DFT results

At the r2SCAN+rVV10 level, scandium zirconium telluride (Sc₂ZrTe₄) in C2/m shows a Te 5p orbital occupancy per atom of 4.6 and a Te 5p-band center vs. EF (occupied states) of -3.51 eV.